{"formula": "HfVO4", "sg": "C2/m, No. 12", "xc": "DFT (PBEsol)", "magnetic moment per formula unit [μB]": 1.00}
{"formula": "SrHo2Te4", "sg": "R-3m, No. 166", "xc": "r2SCAN+rVV10", "remark": "4f moments left out", "magnetic moment per formula unit [μB]": 0.00}
{"formula": "Na2HgO2", "sg": "I4/mmm", "xc": "r2SCAN+rVV10", "magnetic moment per formula unit [μB]": 0.00}
{"formula": "CoMnO3", "sg": "R-3, No. 148", "xc": "r2SCAN meta-GGA", "magnetic moment per formula unit [μB]": 0.00}